Calculated properties

| crystal | symmetry | system | theory | remark | result |
|---|---|---|---|---|---|
| ordered Sn0.5Si0.5P | #122 | - | HISS | - | volume 21.3 Å3/atom |
| Co2HfAl | Fm-3m | (110) surface, ending in Co2HfAl over Co2HfAl | r²SCAN | - | surface energy per unit area 2.37 J/m2 |
| IrCo2Sr3O9 | #5 | - | HSE | - | computed E_g (direct) 1.63 eV |
| Cd6S3Se2Te | #115 | - | Stillinger-Weber (force field) | - | wavenumber of the lowest-lying optical phonon at the Brillouin zone centre (negative if imaginary) 46.47 cm-1 |
| Sn4Sc3Y2 | #14 | - | r²SCAN | - | elastic modulus c44 42.9 GPa; elastic modulus c55 37.6 GPa; elastic modulus c66 55.8 GPa; elastic modulus c15 6.3 GPa; elastic modulus c25 -4.8 GPa; elastic modulus c35 8.1 GPa |
| Ag3Sc3Ge2Si | #189 | - | r²SCAN | - | electronic density of states at the Fermi level N(E_F) 0.15 per eV per atom |
| strontium trisulfide | #41 | Cl_S defect, 8b (0.14 0.17 0.64), allowed μ_i giving the lowest defect E_form | r2SCAN+rVV10 with HSE06 band edges | further charges may be stable | formation energy at the VBM for charge state 0 0.77 eV; formation energy at the VBM for charge state -1 1.04 eV |
| CdBr2·2H2O | #12 | - | r2SCAN+rVV10 | - | minimum oxygen–hydrogen bond distance d_min 0.97 Å; minimum cadmium–oxygen bond distance d_min 2.29 Å; minimum hydrogen–bromine bond distance d_min 2.40 Å |
| Zr4YLa3O14 | #166 | positive charge carriers (holes) | r2SCAN with spin–orbit coupling | - | thermopower S with 1e+18 carriers/cm³ at 600 K 789 uV/K; thermopower S with 1e+19 carriers/cm³ at 600 K 591 uV/K; thermopower S with 1e+20 carriers/cm³ at 600 K 393 uV/K; thermopower S with 1e+21 carriers/cm³ at 600 K 197 uV/K |
| T2-Al2MgC2 | #164 | - | r²SCAN | - | bulk modulus 143 GPa |
| R-3c Al2O3(0001)/P-3m1 SrMg2N2(0001) interface | - | - | r2SCAN+rVV10 | - | work of separation 2.24 J/m2; shortest film–substrate distance 1.84 Å; interface dipole potential step ΔV -0.813 eV |
| HfCa6O8(210) surface | #225 | - | r2SCAN+rVV10 | - | surface energy per unit area 1.49 J/m2 |
| InAg2F5 | #63 | positive charge carriers (holes) | r2SCAN with spin–orbit coupling | The undoped crystal's own electrons and holes change the coefficient by 10 μV/K or more up to 10¹⁸ per cm³ at 900 K, and the second set's often at heavier doping and lower temperature too. Those values hang on the gap, and on giving electrons and holes the same relaxation time. r2SCAN usually makes a gap too narrow. HSE06 gives these bands a gap of 2.95 eV; The holes are so heavy that they may hop rather than move in bands, which the calculation assumes | thermopower S with 1e+18 carriers/cm³ at 300 K 738 uV/K; thermopower S with 1e+19 carriers/cm³ at 300 K 539 uV/K; thermopower S with 1e+20 carriers/cm³ at 300 K 341 uV/K; thermopower S with 1e+21 carriers/cm³ at 300 K 141 uV/K |
| Bi4Ti | #124 | - | r2SCAN+rVV10 | - | size of the Bi NMR quadrupolar coupling C_Q 735 MHz; highest Bi NQR frequency 120 MHz |
| silicon(II) chloride | #15 | - | r2SCAN+rVV10 | - | n-type DOS effective mass 2.2 m0; N_c at 300 K 8.3e+19 per cm³; energy separation between the two lowest conduction bands 0.00 eV; effective hole mass 8.0 m0; DOS effective mass m*_DOS (holes) 11 m0; effective density of states for holes at T = 300 K 9.7e+20 per cm³ |
| CdNaAs | #129 | - | r²SCAN | - | magnetic moment 0.00 μB per atom |